{"formula": "U2Fe2Sn", "sg": "P4/mbm, no. 127", "xc": "MACE-MPA-0 (machine-learned potential)", "unit cell volume [Å³]": 179.6, "number of atoms in the cell": 10}
{"formula": "TiSn3Se8", "sg": "P2/m, no. 10", "xc": "rVV10", "unit cell volume [Å³]": 311.4, "number of formula units Z": 1, "volume per atom [Å³]": 25.95}
{"formula": "Mn2N", "sg": "Pnnm", "xc": "DFT (PBEsol)", "cell volume (6 atoms) [Å³]": 55.76}
{"formula": "V3WC4", "sg": "P4/mmm, no. 123", "xc": "HSE06 hybrid DFT", "cell volume [Å³]": 73.13, "number of atoms in the cell": 8}
{"formula": "AgAuAl", "sg": "Cmcm, no. 63", "xc": "EAM (force field)", "remark": "doubtful: it relaxed to a cell whose proportions differ from the given one's by over 8%", "volume of the unit cell [Å³]": 208.0, "number of formula units Z": 4}
{"formula": "orthorhombic zinc silicon nitride", "sg": "Pna21, no. 33", "xc": "SCAN", "cell volume (16 atoms) [Å³]": 163.5}
{"formula": "Re3S4Se2", "sg": "P3m1, no. 156", "xc": "r2SCAN+D3(BJ)", "unit-cell volume [Å³]": 175.2, "number of formula units Z": 1}
{"formula": "Li2CrBr4", "sg": "C2/m, no. 12", "xc": "DFT (PBEsol)", "unit-cell volume [Å³]": 316.0, "number of atoms in the cell": 14}
{"formula": "CaIrP", "sg": "P213, no. 198", "xc": "DFT (PBEsol)", "unit cell volume (Z = 4) [Å³]": 232.6, "volume per atom [Å³]": 19.38}
{"formula": "Hf2Ti3Cu2", "sg": "R3m, no. 160", "xc": "r2SCAN meta-GGA", "cell volume (hexagonal axes) [Å³]": 356.4, "number of formula units Z": 3}
{"formula": "wurtzite aluminium antimonide", "sg": "P63mc, no. 186", "xc": "MS2", "cell volume [Å³]": 117.1, "number of formula units Z": 2}
{"formula": "Cu2Ta3PS4", "sg": "Pm, no. 6", "xc": "DFT-LDA", "unit-cell volume (Z = 2) [Å³]": 309.8}
{"formula": "CaBiO3", "sg": "C2/c, no. 15", "xc": "r2SCAN meta-GGA", "conventional cell volume [Å³]": 582.4, "number of formula units Z": 8, "volume per atom [Å³]": 14.56}
{"formula": "LaGeI", "sg": "P-3m1, no. 164", "xc": "r2SCAN+rVV10", "cell volume (Z = 2) [Å³]": 194.4}
{"formula": "Al6N3PAs2", "sg": "P31m", "xc": "r2SCAN meta-GGA", "cell volume (12 atoms) [Å³]": 187.3, "volume per atom [Å³]": 15.61}
{"formula": "CoNi2Pd3", "sg": "R32, no. 155", "xc": "SevenNet-0 (machine-learned potential)", "cell volume V (hexagonal axes) [Å³]": 241.2, "number of atoms in the cell": 18}
{"formula": "La2ZnAl3", "sg": "R-3m, no. 166", "xc": "HSE06 hybrid DFT", "volume of the conventional unit cell (hexagonal axes, 18 atoms) [Å³]": 399.5, "volume per atom [Å³]": 22.19}
{"formula": "Zr9Ni2P4", "sg": "P4/mbm, no. 127", "xc": "r2SCAN meta-GGA", "unit cell volume [Å³]": 535.8, "number of formula units Z": 2, "volume per atom [Å³]": 17.86}
{"formula": "Li3In2Se4F", "sg": "Cm, no. 8", "xc": "r2SCAN meta-GGA", "cell volume V [Å³]": 3669, "number of atoms in the cell": 160}
{"formula": "KLi8Ba15Sc8Si16", "sg": "P1", "xc": "r2SCAN+rVV10", "conventional cell volume [Å³]": 1363, "number of formula units Z": 1}
{"formula": "Y3Sc2Zn3", "sg": "Immm, no. 71", "xc": "r2SCAN meta-GGA", "unit cell volume [Å³]": 371.4, "number of formula units Z": 2}
{"formula": "Zr2NbCo2", "sg": "Immm, no. 71", "xc": "MACE-MPA-0 (machine-learned potential)", "conventional cell volume (10 atoms) [Å³]": 171.0}
{"formula": "Y3RhZn2", "sg": "P4/mmm, no. 123", "xc": "MACE-MPA-0 (machine-learned potential)", "unit cell volume (6 atoms) [Å³]": 131.7}
{"formula": "HfTiNi", "sg": "Pnma", "xc": "r2SCAN meta-GGA", "volume of the unit cell [Å³]": 197.3, "number of formula units Z": 4, "volume per atom [Å³]": 16.44}
{"formula": "SnPtS2Se2", "sg": "C2, no. 5", "xc": "DFT (PBEsol)", "cell volume [Å³]": 284.3, "number of atoms in the cell": 12}
{"formula": "IrCo6Pt5", "sg": "Cmmm, no. 65", "xc": "SevenNet-l3i5 (machine-learned potential)", "cell volume V [Å³]": 322.0, "number of atoms in the cell": 24}
{"formula": "Ca6LaTe8", "sg": "Fm-3m, no. 225", "xc": "r2SCAN+rVV10", "conventional cell volume [Å³]": 2035, "number of atoms in the cell": 60}
{"formula": "NaBeAs", "sg": "P-6m2, no. 187", "xc": "SCAN", "volume of the unit cell (Z = 1) [Å³]": 56.40}
{"formula": "Ca6BiGe8O24", "sg": "C2, no. 5", "xc": "HSE06 hybrid DFT", "volume of the unit cell (Z = 4) [Å³]": 1892}
{"formula": "La6Ir3Au2", "sg": "C2/m", "xc": "r2SCAN meta-GGA", "cell volume (Z = 2) [Å³]": 670.6}
{"formula": "niobium(IV) telluride (NbTe2)", "sg": "Fmm2, no. 42", "xc": "r2SCAN+rVV10", "volume of the conventional unit cell [Å³]": 337.0, "number of formula units Z": 4}
{"formula": "rutile tin(IV) oxide", "xc": "DFT (PBE)", "cell volume V (Z = 2) [Å³]": 77.29}